Calculated properties

plutonium oxide (Pu$_7$O$_{12}$) [R$\bar{3}$, no. 148] / r2SCAN meta-GGA / total m$_s$ (with SOC) 30.95 μB per formula unit
TiSiC$_2$ [P$\bar{4}$m2, no. 115], (100)-oriented surface, 14.3 Å thick / HSE06 hybrid DFT / surface electron affinity 3.54 eV